TlV2O4(IO3)3 [Ima2, orthorhombic]
functional: DFT-r2SCAN
energy above hull (E_hull): 6 meV per atom
cohesive energy (E_coh): 3.89 eV atom⁻¹
theoretical density: 5.14 g cm⁻³
SOC-corrected formation energy: -1.126 eV atom⁻¹

CsScF4 [Pmmn, orthorhombic]
functional: DFT-r2SCAN
energy above hull (E_hull): 0.0 meV per atom
cohesive energy (E_coh): 5.27 eV atom⁻¹
theoretical density: 3.94 g cm⁻³

La2CoRuO6 [P21/c]
functional: r²SCAN+U
energy above hull (E_hull): 0.0 meV per atom
theoretical density: 7.08 g cm⁻³

Sr2ScGaO5 [Ima2, orthorhombic]
functional: DFT-r2SCAN
energy above hull (E_hull): 0.0 meV per atom
cohesive energy (E_coh): 5.82 eV atom⁻¹
theoretical density: 4.82 g cm⁻³

CaAg2F8 [C2/c, monoclinic]
functional: DFT-r2SCAN
energy above hull (E_hull): 55 meV per atom
cohesive energy (E_coh): 3.34 eV atom⁻¹
theoretical density: 3.83 g cm⁻³

K4GeO3(NH2)2 [P21/c, monoclinic]
functional: DFT-r2SCAN
energy above hull (E_hull): 1 meV per atom
cohesive energy (E_coh): 3.57 eV atom⁻¹
theoretical density: 2.51 g cm⁻³

RbBePaSe4 [P21/m]
functional: r²SCAN+rVV10
energy above hull (E_hull): 29 meV per atom
cohesive energy (E_coh): 4.58 eV atom⁻¹
theoretical density: 5.77 g cm⁻³
SOC-corrected formation energy: -1.391 eV atom⁻¹

KMgIrH6 [P312, trigonal]
functional: DFT-r2SCAN
energy above hull (E_hull): 0.0 meV per atom
cohesive energy (E_coh): 3.07 eV atom⁻¹
theoretical density: 3.82 g cm⁻³
SOC-corrected formation energy: -0.436 eV atom⁻¹

LiPa2TaO8 [Cmmm, orthorhombic]
functional: DFT-r2SCAN
energy above hull (E_hull): 99 meV per atom
cohesive energy (E_coh): 7.13 eV atom⁻¹
theoretical density: 7.92 g cm⁻³
SOC-corrected formation energy: -3.399 eV atom⁻¹

wurtz-kesterite Ag2ZnSiS4
functional: DFT-r2SCAN
energy above hull (E_hull): 0.0 meV per atom
cohesive energy (E_coh): 3.58 eV atom⁻¹
theoretical density: 4.36 g cm⁻³
expt.: density = 4.366 g/cm³ (monoclinic, calculated from X-ray cell)

Cs2Ce2Se5 [Cmce, orthorhombic]
functional: r²SCAN+rVV10
energy above hull (E_hull): 45 meV per atom
cohesive energy (E_coh): 4.42 eV atom⁻¹
theoretical density: 5.56 g cm⁻³

NaLiO2 [P63/mmc, hexagonal]
functional: DFT-r2SCAN
energy above hull (E_hull): 0.0 meV per atom
cohesive energy (E_coh): 3.48 eV atom⁻¹
theoretical density: 2.56 g cm⁻³

NaBaPaO4 [Imma]
functional: DFT-r2SCAN
energy above hull (E_hull): 70 meV per atom
cohesive energy (E_coh): 6.16 eV atom⁻¹
theoretical density: 5.88 g cm⁻³
SOC-corrected formation energy: -3.199 eV atom⁻¹

Os2As3P [Pm, monoclinic]
functional: DFT-r2SCAN
energy above hull (E_hull): 11 meV per atom
cohesive energy (E_coh): 5.06 eV atom⁻¹
theoretical density: 10.68 g cm⁻³
SOC-corrected formation energy: -0.339 eV atom⁻¹

PaI4F [I4/m, tetragonal]
functional: r²SCAN+rVV10
energy above hull (E_hull): 27 meV per atom
cohesive energy (E_coh): 3.88 eV atom⁻¹
theoretical density: 5.27 g cm⁻³
SOC-corrected formation energy: -1.634 eV atom⁻¹

C22H22MnN8O6S2 [P-1, triclinic]
functional: r²SCAN+rVV10
energy above hull (E_hull): 211 meV per atom
cohesive energy (E_coh): 4.95 eV atom⁻¹
theoretical density: 1.61 g cm⁻³

Ac2NpO5 [C2/c, monoclinic]
functional: r²SCAN+U
energy above hull (E_hull): 38 meV per atom
theoretical density: 8.99 g cm⁻³

Li3CuHf2Se6 [C2/m, monoclinic]
functional: DFT-r2SCAN
energy above hull (E_hull): 59 meV per atom
cohesive energy (E_coh): 4.34 eV atom⁻¹
theoretical density: 6.29 g cm⁻³
SOC-corrected formation energy: -1.300 eV atom⁻¹

Cs3TlW2S8 [P-3m1, trigonal]
functional: r²SCAN+rVV10
energy above hull (E_hull): 47 meV per atom
cohesive energy (E_coh): 4.31 eV atom⁻¹
theoretical density: 4.42 g cm⁻³
SOC-corrected formation energy: -0.996 eV atom⁻¹

Rb2UF6 [Cmcm, orthorhombic]
functional: r²SCAN+U
energy above hull (E_hull): 8 meV per atom
theoretical density: 5.45 g cm⁻³

CsCoMnCl6 [C2, monoclinic]
functional: r²SCAN+U+rVV10
energy above hull (E_hull): 63 meV per atom
theoretical density: 2.88 g cm⁻³

LaMnCrO6 [P-31c, trigonal]
functional: r²SCAN+U
energy above hull (E_hull): 67 meV per atom
theoretical density: 5.17 g cm⁻³

HoCrO4 [I4122, tetragonal]
functional: r²SCAN+U
remark: 4f levels left out
energy above hull (E_hull): 0.0 meV per atom
theoretical density: 6.00 g cm⁻³
total magnetization excluding 4f moments: 1 μB per formula unit

wurtzite ZnS [P63mc, hexagonal]
functional: DFT-r2SCAN
energy above hull (E_hull): 0.0 meV per atom
cohesive energy (E_coh): 3.19 eV atom⁻¹
theoretical density: 4.13 g cm⁻³
expt.: density = 4.09 g/cm³ (wurtzite 2H, X-ray density); ZnS (zinc blende, F-43m): cohesive energy = 3.16 eV per atom